Task: estimate the r2SCAN result for Mo3MnB4 [Pmm2].
Answer: absorptive part of the interband relative permittivity at 0.5 eV 69, absorptive part of the interband relative permittivity at 0.75 eV 53, absorptive part of the interband relative permittivity at 1 eV 46, absorptive part of the interband relative permittivity at 1.25 eV 36, absorptive part of the interband relative permittivity at 1.5 eV 32 and absorptive part of the interband relative permittivity at 2 eV 23